Calculated properties

compound & space group & theory & remark & result \\
\hline
BaMnPSb & I4/mmm & TPSS & - & total magnetic moment 0.00 μB/formula unit \\
CeHI₂ & P6₃/mmc & LDA & another spin order may be lower & magnetic moment 1.0 μB per formula unit \\